First-principles data

calcium manganese oxide (Pnma) / r²SCANh / volume 10 Å³/atom
Fe4Ni5Rh2 (P-1) / r²SCAN / energy of formation -0.1 eV/atom
Si₅C (P2/m) / HSE / density of states within about 0.4 eV of the Fermi level 0.052 states/eV per atom
NiHg (Pm-3m) / r²SCAN / shear modulus 26.7 GPa / Young's modulus 75.3 GPa / Poisson ratio 0.41 / density 14.3 g/cm³ / hydrostatic bulk modulus 142 GPa / universal anisotropy index 17; vs experimental value: NiHg (AuCu (L1_0) type, P4/mmm): density = 15.4 g/cm³ (X-ray density, X-ray diffraction)